Computed values

With HSE, we obtain for MnRhCl6 [C2] (spins up-up-down) a calculated band gap of 1.4 eV.

With r²SCAN+rVV10, we obtain for SrCaNi [P21/m] a density of 3.10 g/cm³.

With r²SCAN-L, we obtain for Al6CaNi2Pd2 [Amm2] a density of states within about 0.4 eV of the Fermi level of 0.379 states/eV per atom.

With r²SCAN+rVV10, we obtain for C12H12MnN10O2S2 [P2_1/c] a magnetic moment of 0.0 μB per atom.

With r²SCAN with HSE06 band edges, we obtain for a Sn_Bi center in Bi2O7Sr2 [Imma] (site 4d at 0.25 0.25 0.75) a zero phonon line (electron capture at charge 0) of 1.00 eV, a relaxation energy (electron capture at charge 0) of 0.68 eV, a mean phonon energy (electron capture at charge 0) of 42 meV, a lower bound on the Huang Rhys factor (electron capture at charge 0) of 16.0 and a classical barrier to nonradiative capture (electron capture at charge 0) of 0.04 eV.

With HSE06 + SOC, we obtain for holes in alpha-O2Te [P4_12_12] a Seebeck coefficient at 900 K (doping 1e+18 per cm³) of 822 μV/K, a Seebeck coefficient at 900 K (doping 1e+19 per cm³) of 624 μV/K, a Seebeck coefficient at 900 K (doping 1e+20 per cm³) of 426 μV/K and a Seebeck coefficient at 900 K (doping 1e+21 per cm³) of 228 μV/K.

With r²SCAN + SOC, we obtain for CoRuScZr [F-43m] a magnetic anisotropy constant of -0.65 MJ/m³ and a magnetic anisotropy energy of -0.27 meV per magnetic atom.

Calculations on EuHg2In [Fm-3m] with r²SCAN yield a calculated band gap of 0.0 eV.

With r²SCAN, we obtain for Ca2Au3Sb [Fmmm] a width of hyperbolic range of 0.07 eV and a mean interband ε2 from 800 to 2500 nm of 24.

With r²SCAN+rVV10, we obtain for tetragonal FePt(100) grown on cubic La2Hf2O7(110) (remark: this method failed a lab check: work of separation) a work of separation of 1.02 J/m².

Calculations on AgNa2PSe4 [I-4] with r²SCAN+rVV10 yield a field gradient Vzz (Ag) of 12.9 ×10²¹ V/m², a field gradient's asymmetry (Ag) of 0.00, a field gradient Vzz (P) of 0.44 ×10²¹ V/m², a field gradient's asymmetry (P) of 0.00, a field gradient Vzz (Se) of 46.6 ×10²¹ V/m² and a field gradient's asymmetry (Se) of 0.21.

With HSE12, we obtain for CdGaAlSSe3 [P1] a lowest optical phonon at the zone centre (negative if imaginary) of 67.51 cm⁻¹.

Calculations on Sc3Ir3Co3AlIn2 [Imm2] with r²SCAN yield a formation energy of -0.6 eV per atom.

Calculations on an Er_Li center in Li3NbO4 [I-43m] with HSE yield an emission width at 300 K (hole capture at charge +1) of 0.74 eV.

With r²SCAN, we obtain for MgGa2S4 [I-42m] a mean Bader basin volume (Mg) of 6.4 Å³, a mean Bader basin volume (Ga) of 12.5 Å³ and a mean Bader basin volume (S) of 30.6 Å³.

Calculations on BBaSe3 [P2_1/c] with r²SCAN+rVV10 yield an elastic constant (C11) of 51.7 GPa, an elastic constant (C12) of 20.4 GPa, an elastic constant (C13) of 31.6 GPa, an elastic constant (C22) of 40.1 GPa, an elastic constant (C23) of 18.8 GPa and an elastic constant (C33) of 36.4 GPa.

Calculations on Ag2CaF8 [I422] with r²SCAN yield a static dielectric constant of 5.

Calculations on Ir2PdSc4 [R-3m] with r²SCAN yield an electrons per atom (filled shells, Sc 3d) of 1.8, a band centre from the Fermi level (filled shells, Sc 3d) of -2.31 eV, an electrons per atom (filled shells, Ir 5d) of 8.2, a band centre from the Fermi level (filled shells, Ir 5d) of -2.83 eV, an electrons per atom (filled shells, Pd 4d) of 9.3 and a band centre from the Fermi level (filled shells, Pd 4d) of -3.74 eV.

Calculations on a Dy_Al center in Rh2O3(II)-type Al2O3 with r²SCAN with HSE06 band edges (remark: 4f levels left out) yield a transition level above valence band (+1/0) of 1.33 eV and a transition level below conduction band (+1/0) of 6.16 eV.

With r²SCAN, we obtain for Cu4Ge4Y3 [Immm] a bulk modulus of 106 GPa.

With r²SCAN, we obtain for LaNi9Si2 [I4_1/amd] a states at the Fermi level of 0.54 per eV per atom.

With r²SCAN, we obtain for NbTaW [Fmm2] an absorption of a small sphere in water (400 to 700 nm) of 13 μm²/μm³ and an absorption of a small sphere in water (700 to 1350 nm) of 4.9 μm²/μm³.

Calculations on PtS5Y6 [C2/m] with r²SCAN yield a calculated band gap with spin-orbit coupling of 0.00 eV.

With HSE, we obtain for HfZr2S6 [C2/m] a calculated band gap of 1.7 eV.

Calculations on In4AlGaN6 [Pm] (+1% uniaxial strain along [100]) with r²SCAN (remark: without LO-TO splitting) yield a highest zone-center phonon of 681 cm⁻¹.

Calculations on InSbSe [Pm] with r²SCAN+rVV10 yield a shear modulus of 10.8 GPa, a Young's modulus of 27.9 GPa, a Poisson ratio of 0.29, a density of 5.23 g/cm³, a hydrostatic bulk modulus of 19.8 GPa and a universal anisotropy index of 2.6.

Calculations on GdNi9In2 [P4/mbm] with r²SCAN yield a magnetic moment of 0.0 μB per atom.

Calculations on the (001) surface of AlOCl [Pmmn] (ending in Cl over Al, from the bulk band edges) with HSE yield a surface ionization energy of 8.8 eV.

With r²SCAN, we obtain for ZnCdTi4O10 [Amm2] a volume of 14 Å³ per atom.

With LC-ωPBE, we obtain for Fe4Ti2SiGe [P4/mmm] (1 + 1 superlattice) (remark: doubtful: differences from other cells or methods may come from unequal k-meshes, smearings or other settings) a calculated band gap of 6.4 eV.

Calculations on K2NaS2SbSe2 [Fmm2] with r²SCAN+rVV10 yield a formation energy of -1.0 eV per atom.

Calculations on Cl6CuTc [C2/m] with r²SCAN+rVV10 yield a hole mass (along [101]) of 0.93 m_e and a hole mass (along [10−1]) of 1.1 m_e.